Computed values

| Compound | Symmetry | Method | Remark | Result |
|---|---|---|---|---|
| Ru3Co4Cu | Cm | DFT-r2SCAN | another spin order may be lower | total magnetic moment 7.54 μB/formula unit |
| NaLi2Ti4Nb4Ga9 | P4/nmm | r²SCAN+rVV10 | - | magnetic moment 0.00 μB/formula unit |
| RbSc2F7 | P4/mmm | DFT-HSE06 | - | total moment μ_tot 0.00 μB per formula unit |
| CsLiMoF6 | C2 | r²SCAN+U | - | magnetic moment 2.00 μB per formula unit |